Computed values

| compound | theory | saddle energy on oxide [eV] | reaction energy on oxide [eV] |
|---|---|---|---|
| SiMe2(NMe2)2, 200 °C | B3LYP-D3(BJ) | 0.30 | -0.85 |